Simulation summary

## half-Heusler ScNiBi, calculated at 600 K
r²SCAN results
median heat-carrier MFP: 32 nm
median group velocity of heat-carrying phonons: 2.3 km/s
median lifetime of heat-carrying phonons: 13 ps

## Sc4CoCu2 (space group Cmmm)
r²SCAN results
calculated band gap: 0.00 eV

## orthorhombic CdBeS<sub>2</sub> (space group Pna2<sub>1</sub>)
r²SCAN+rVV10 results
G: 34 GPa
E: 89 GPa

## monoclinic Tl<sub>2</sub>HfSeS<sub>2</sub> (space group P2<sub>1</sub>/m)
r²SCAN results
λ (r2SCAN, 0.1 holes/atom): 0.74
r2SCAN ω<sub>ln</sub> for hole doping of 0.1 per atom: 4.1 meV
superconducting critical temperature T<sub>c</sub> at a hole doping of 0.1 per atom (anisotropic theory, r2SCAN): 1.7 K
r2SCAN superconducting transition temperature at a doping of 0.1 holes per atom: 1.6 K